DFT (r2SCAN) gives Rh2CaO6 [P-31m, trigonal] (remark: doubtful) a conventional cell volume (Z = 1) of 113.6 Å³.

DFT (PBEsol) gives LaGdO3 (lanthanum gadolinium oxide) [P3m1, trigonal] a conventional cell volume of 74.58 Å³ and a number of formula units Z of 1.

DFT (LDA) predicts that Lu2C3N6 [C2/m, monoclinic] has a conventional cell volume of 251.0 Å³ and a number of atoms in the cell of 22.

DFT (r2SCAN) predicts that ordered Zr0.25Ti0.75C [Cmmm, orthorhombic] has a conventional cell volume of 174.4 Å³ and a number of atoms in the cell of 16.

PET-OMAD-S (machine-learned potential) gives layered lithium cobalt oxide a conventional cell volume (hexagonal axes, 12 atoms) of 94.68 Å³.

DFT (r2SCAN) gives BiB3O6 (bismuth triborate) [P21, monoclinic] a conventional cell volume of 177.6 Å³, a number of atoms in the cell of 20 and a volume per atom of 8.880 Å³.

DFT (PBE) gives SmNaTe2 [Fd-3m, cubic] a conventional cell volume (Z = 16) of 2114 Å³.

r2SCAN+rVV10 gives WS2 (tungsten disulfide) [P31m, trigonal] a conventional cell volume of 166.7 Å³ and a number of formula units Z of 3.